Computed values

AlO$_{4}$V (P-1, No. 2), p-type transport; r²SCAN + SOC (remark: The holes are so heavy that they may hop rather than move in bands, which the calculation assumes); absolute Seebeck coefficient S(T = 300 K) at doping level N = 1e+18 cm⁻³ 699 μV/K; absolute Seebeck coefficient S(T = 300 K) at doping level N = 1e+19 cm⁻³ 500 μV/K; absolute Seebeck coefficient S(T = 300 K) at doping level N = 1e+20 cm⁻³ 302 μV/K; absolute Seebeck coefficient S(T = 300 K) at doping level N = 1e+21 cm⁻³ 106 μV/K
InScTe$_{3}$ (Cmc2$_{1}$, No. 36), electron transport; HSE06 + SOC; absolute Seebeck coefficient S(T = 300 K) at doping level N = 1e+18 cm⁻³ -544 μV/K; absolute Seebeck coefficient S(T = 300 K) at doping level N = 1e+19 cm⁻³ -346 μV/K; absolute Seebeck coefficient S(T = 300 K) at doping level N = 1e+20 cm⁻³ -149 μV/K; absolute Seebeck coefficient S(T = 300 K) at doping level N = 1e+21 cm⁻³ -31 μV/K
BeN$_{4}$Si$_{2}$Zn (I-4, No. 82), electron transport; r²SCAN + SOC; absolute Seebeck coefficient S(T = 300 K) at doping level N = 1e+18 cm⁻³ -394 μV/K; absolute Seebeck coefficient S(T = 300 K) at doping level N = 1e+19 cm⁻³ -203 μV/K; absolute Seebeck coefficient S(T = 300 K) at doping level N = 1e+20 cm⁻³ -62 μV/K
o-B$_{12}$C$_{2}$Mg, p-type transport; r²SCAN + SOC; absolute Seebeck coefficient S(T = 300 K) at doping level N = 1e+18 cm⁻³ 528 μV/K; absolute Seebeck coefficient S(T = 300 K) at doping level N = 1e+19 cm⁻³ 330 μV/K; absolute Seebeck coefficient S(T = 300 K) at doping level N = 1e+20 cm⁻³ 144 μV/K; absolute Seebeck coefficient S(T = 300 K) at doping level N = 1e+21 cm⁻³ 94 μV/K
CaLu$_{2}$O$_{4}$ (Fd-3m, No. 227), p-type transport; r²SCAN + SOC (remark: The holes are so heavy that they may hop rather than move in bands, which the calculation assumes); absolute Seebeck coefficient S(T = 300 K) at doping level N = 1e+18 cm⁻³ 715 μV/K; absolute Seebeck coefficient S(T = 300 K) at doping level N = 1e+19 cm⁻³ 517 μV/K; absolute Seebeck coefficient S(T = 300 K) at doping level N = 1e+20 cm⁻³ 327 μV/K; absolute Seebeck coefficient S(T = 300 K) at doping level N = 1e+21 cm⁻³ 170 μV/K
Bi$_{2}$S$_{3}$ (R-3m, No. 166), p-type transport; HSE06 + SOC; absolute Seebeck coefficient S(T = 300 K) at doping level N = 1e+18 cm⁻³ 454 μV/K; absolute Seebeck coefficient S(T = 300 K) at doping level N = 1e+19 cm⁻³ 271 μV/K; absolute Seebeck coefficient S(T = 300 K) at doping level N = 1e+20 cm⁻³ 170 μV/K; absolute Seebeck coefficient S(T = 300 K) at doping level N = 1e+21 cm⁻³ 70 μV/K
Cu$_{2}$HfS$_{3}$ (P2$_{1}$/m, No. 11), electron transport; HSE06 + SOC; absolute Seebeck coefficient S(T = 300 K) at doping level N = 1e+18 cm⁻³ -609 μV/K; absolute Seebeck coefficient S(T = 300 K) at doping level N = 1e+19 cm⁻³ -411 μV/K; absolute Seebeck coefficient S(T = 300 K) at doping level N = 1e+20 cm⁻³ -220 μV/K; absolute Seebeck coefficient S(T = 300 K) at doping level N = 1e+21 cm⁻³ -35 μV/K
BaErCuS3 (Cmcm), holes; HSE06; absolute Seebeck coefficient S(T = 300 K) at doping level N = 1e+18 cm⁻³ 494 μV/K; absolute Seebeck coefficient S(T = 300 K) at doping level N = 1e+19 cm⁻³ 302 μV/K; absolute Seebeck coefficient S(T = 300 K) at doping level N = 1e+20 cm⁻³ 153 μV/K; absolute Seebeck coefficient S(T = 300 K) at doping level N = 1e+21 cm⁻³ 59 μV/K
Al$_{2}$CO (R-3m, No. 166), electron transport; r²SCAN + SOC; absolute Seebeck coefficient S(T = 300 K) at doping level N = 1e+18 cm⁻³ -348 μV/K; absolute Seebeck coefficient S(T = 300 K) at doping level N = 1e+19 cm⁻³ -164 μV/K; absolute Seebeck coefficient S(T = 300 K) at doping level N = 1e+20 cm⁻³ -46 μV/K